With r2SCAN+rVV10, we obtain for non-crystalline ZrO2–TiO2–HfO2–Y2O3 (38.9 mol% ZrO2, 29.2 mol% TiO2, 23.8 mol% HfO2, 8.1 mol% Y2O3) (remark: a learned potential made the glass) an electronic contribution to the dielectric constant of 4.68 and a static dielectric constant ε0 of 22.9. With r2SCAN+rVV10, we obtain for non-crystalline ZnO–In2O3–SiO2 (77.2 mol% ZnO, 17 mol% In2O3, 5.8 mol% SiO2) (remark: a learned potential made the glass) an electronic contribution to the dielectric constant of 4.28 and a static dielectric constant ε0 of 14.0. Calculations on non-crystalline Al0.75Sr0.15La0.1O0.77N0.43 with r2SCAN+rVV10 (remark: a learned potential made the glass) yield an electronic contribution to the dielectric constant of 3.61 and a static dielectric constant ε0 of 11.2. Calculations on non-crystalline Al0.89Ba0.11O0.68N0.51 with r2SCAN+rVV10 (remark: a learned potential made the glass) yield an electronic contribution to the dielectric constant of 3.55 and a static dielectric constant ε0 of 10.2. With r2SCAN+rVV10, we obtain for amorphous Ta44Si37Hf19 oxide (remark: a learned potential made the glass) an electronic contribution to the dielectric constant of 3.43 and a static dielectric constant ε0 of 11.4. Calculations on non-crystalline Hf0.74Al0.18La0.08O1.25N0.42 with r2SCAN+rVV10 (remark: a learned potential made the glass) yield an electronic contribution to the dielectric constant of 4.82 and a static dielectric constant ε0 of 20.0. With r2SCAN+rVV10, we obtain for non-crystalline SiO2–TiO2–Nb2O5 (43.8 mol% SiO2, 37.9 mol% TiO2, 18.3 mol% Nb2O5) (remark: a learned potential made the glass) an electronic contribution to the dielectric constant of 3.69 and a static dielectric constant ε0 of 13.8. Calculations on amorphous Ti82Al18 oxide with r2SCAN+rVV10 (remark: a learned potential made the glass) yield an electronic contribution to the dielectric constant of 5.14 and a static dielectric constant ε0 of 25.4. Calculations on non-crystalline Hf0.79Si0.21O1.8N0.14 with r2SCAN+rVV10 (remark: a learned potential made the glass) yield an electronic contribution to the dielectric constant of 4.07 and a static dielectric constant ε0 of 16.1. Calculations on non-crystalline Nb2O5–TiO2–WO3–SiO2 (28.2 mol% Nb2O5, 48.7 mol% TiO2, 14.1 mol% WO3, 9 mol% SiO2) with r2SCAN+rVV10 (remark: a learned potential made the glass) yield an electronic contribution to the dielectric constant of 4.53 and a static dielectric constant ε0 of 21.3. With r2SCAN+rVV10, we obtain for non-crystalline TiO2–Y2O3 (93.6 mol% TiO2, 6.4 mol% Y2O3) (remark: a learned potential made the glass) an electronic contribution to the dielectric constant of 5.43 and a static dielectric constant ε0 of 30.4. Calculations on amorphous Al73Zr10Si9Li8 oxide with r2SCAN+rVV10 (remark: a learned potential made the glass) yield an electronic contribution to the dielectric constant of 2.93 and a static dielectric constant ε0 of 8.84. Calculations on non-crystalline Al2O3–HfO2 (72.4 mol% Al2O3, 27.6 mol% HfO2) with r2SCAN+rVV10 (remark: a learned potential made the glass) yield an electronic contribution to the dielectric constant of 3.05 and a static dielectric constant ε0 of 9.84. With r2SCAN+rVV10, we obtain for non-crystalline SiO2–CaO (58 mol% SiO2, 42 mol% CaO) (remark: a learned potential made the glass) an electronic contribution to the dielectric constant of 2.61 and a static dielectric constant ε0 of 8.17. Calculations on amorphous Ti37Ta33Nb30 oxide with r2SCAN+rVV10 (remark: a learned potential made the glass) yield an electronic contribution to the dielectric constant of 4.76 and a static dielectric constant ε0 of 22.3. With r2SCAN+rVV10, we obtain for non-crystalline SiO2–Y2O3–ZrO2 (65.9 mol% SiO2, 15.6 mol% Y2O3, 18.5 mol% ZrO2) (remark: a learned potential made the glass) an electronic contribution to the dielectric constant of 2.99 and a static dielectric constant ε0 of 9.57.